Calculated properties

Zr$_3$GeO$_8$ (space group No. 38) | LDA | conventional cell volume: 256.1 Å³ | number of formula units Z: 2